First-principles data

CdZnTeSe in R3m; HSE06 + spin-orbit coupling; undoped conductivity over relaxation time (900 K): 0.00063 ×10¹⁸ per Ω m s
SrNiP2O7 in P21/c; r²SCAN+U; mean phonon frequency (Sr): 131 cm-1; mean phonon frequency (Ni): 213 cm-1; mean phonon frequency (P): 644 cm-1; mean phonon frequency (O): 521 cm-1